Computed values

orthorhombic In4PtPdY2 (space group Amm2, orthorhombic)
functional: r2SCAN
EFG Vzz (Pd): 3.33 ×10²¹ V/m²
palladium electric field gradient (EFG) asymmetry parameter: 0.33
abs(CQ) for Pd: 53.2 MHz
highest-frequency Pd NQR line: 15.6 MHz